Mg₃In₃Bi [#65] by r2SCAN+rVV10 → magnetic moment per formula unit 0.00 μB